First-principles data

compound	symmetry	functional	remark	result
ScSe5	Cmcm, #63	r²SCAN+rVV10	-	unit-cell volume 617.0 Å³; number of formula units Z 4
Ni4YbZn	F-43m, #216	DFT-HSE06	doubtful	volume of the conventional unit cell 329.5 Å³; number of atoms in the cell 24
Ba2SrUO6	P21/c	DFT-r2SCAN	-	unit-cell volume 348.6 Å³; number of formula units Z 2
Pb3S3SeZn	R3m, #160	HISS	doubtful: it relaxed to a cell whose proportions differ from the given one's by over 8%	cell volume V (hexagonal axes) 617.8 Å³; number of formula units Z 3
Na2PO3	C2/m	r²SCAN+rVV10	-	unit-cell volume (24 atoms) 306.0 Å³; volume per atom 12.75 Å³
ScMg2Zn	I4/mmm	DFT-r2SCAN	-	cell volume 323.2 Å³; number of atoms in the cell 16; volume per atom 20.20 Å³
PbSnSrTe3	Imm2, #44	DFT-r2SCAN	-	unit cell volume 422.6 Å³; number of formula units Z 2
Mg5PdSn	P4/mmm, #123	PET-MAD-S 1.6 (machine-learned potential)	-	conventional cell volume (7 atoms) 147.5 Å³
Au2InNi	P4/mmm, #123	PET-OMat-S (machine-learned potential)	-	volume of the conventional unit cell 67.52 Å³; number of formula units Z 1
Be2O7SiY2	P-42_1m, #113	DFT-r2SCAN	-	volume of the conventional unit cell (Z = 2) 252.3 Å³
ThCr2Si2-type Co2ScSi2	-	vdW-DF	-	conventional cell volume 142.6 Å³; number of formula units Z 2; volume per atom 14.26 Å³
Ge4HgS5	I4/mmm, #139	DFT-PBEsol	-	cell volume V 388.2 Å³; number of atoms in the cell 20